a-N₅₇.₁₄Si₄₂.₈₆, hafnium atom occupying a silicon site by DFT-HSE06 (remark: this method failed its lab check in oxides; a learned potential made the glass; the carrier often lies away from the defect) => standard deviation of the (+1/0) charge transition level above the VBM across sites 0.54 eV, standard deviation of the (0/-1) charge transition level above the VBM across sites 0.35 eV
trigonal MgCl₂ (0001)/cubic BN (110) by r2SCAN+rVV10 with HSE06 band edges => valence band step from BN to MgCl₂ -1.01 eV, conduction band step from BN to MgCl₂ 0.20 eV